## Bi12SnO20 (space group I23), Bi 4f7/2 core level
DFT-HSE06 results
core-electron binding energy (CEBE) measured from the VB top: 155.31 eV

## indium vanadate (space group #12), In 3d photoelectron line, reference: indium, in space group 139
DFT-r2SCAN results
core-electron binding energy (CEBE) measured from the VB top: 442.76 eV
core-level binding energy shift: -1.14 eV
initial-state term of the binding energy shift ΔEB: -2.69 eV
core-level shift due to final-state effects: 1.56 eV

## Ni3V2O8 (space group Cmce), O 1s core level, reference: IrO2, in space group 136
DFT-r2SCAN results
core-electron binding energy (CEBE) measured from the VB top: 528.82 eV
core-level binding energy shift: -1.18 eV
initial-state term of the binding energy shift ΔEB: -2.18 eV
core-level shift due to final-state effects: 1.00 eV

## aluminum tungsten oxide Al2WO6 (space group #136), Al 2p3/2 photoelectron line
DFT-HSE06 results
core-electron binding energy (CEBE) measured from the VB top: 71.49 eV

## Ba2VO9P2 (space group #15), P 2p photoelectron line, reference: CoP, in space group 62
DFT-r2SCAN results
core-electron binding energy (CEBE) measured from the VB top: 132.37 eV
core-level binding energy shift: 2.87 eV
initial-state term of the binding energy shift ΔEB: 0.23 eV
core-level shift due to final-state effects: 2.64 eV

## grossite CA2, Ca 2p3/2 photoelectron line
DFT-HSE06 results
core-electron binding energy (CEBE) measured from the VB top: 343.32 eV

## Sb2TeSe2 (space group #160), Se 3d photoelectron line, reference: 2H-NbSe2, in space group 194
DFT-r2SCAN results
core-electron binding energy (CEBE) measured from the VB top: 53.52 eV
core-level binding energy shift: 0.42 eV
initial-state term of the binding energy shift ΔEB: 0.53 eV
core-level shift due to final-state effects: -0.10 eV

## spinel Cu2GeO4 (space group #141), O 1s photoelectron line, reference: IrO2, in space group 136
DFT-r2SCAN results
core-electron binding energy (CEBE) measured from the VB top: 529.29 eV
core-level binding energy shift: -0.71 eV
initial-state term of the binding energy shift ΔEB: -2.05 eV
core-level shift due to final-state effects: 1.34 eV

## Pb7SnTe8 (space group Fm-3m), Te 3d5/2 core level
DFT-HSE06 results
core-electron binding energy (CEBE) measured from the VB top: 569.22 eV

## barium lutetium oxide Ba3Lu4O9 (space group #155), Ba 3d5/2 photoelectron line
DFT-HSE06 results
core-electron binding energy (CEBE) measured from the VB top: 773.73 eV